Computed values

formula & space group & case & functional & strain component in the direction normal to (001) [%] \\
\hline
VNi6Bi & #123 & biaxially strained by -1% in the (001) plane & r²SCAN & 1.226 \\
SrTiPt2Ga & #119 & biaxially strained by -1.5% in the (001) plane & r²SCAN & 1.614 \\
Sm4SbSe3 & #139 & biaxially strained by -2% in the (001) plane & GGA-PBEsol & 0.150 \\
scheelite-type calcium molybdenum oxide & #88 & biaxially strained by +1% in the (001) plane & r²SCAN & -0.740 \\
HfZrIr2Co2In2 & #115 & biaxially strained by -0.8% in the (001) plane & GGA-PBEsol & 1.043 \\
TaMo2B2 & #127 & biaxially strained by +1.6% in the (001) plane & r²SCAN & -0.948 \\
magnesium ditantalate & #136 & biaxially strained by -4.5% in the (001) plane & HSE & 3.281 \\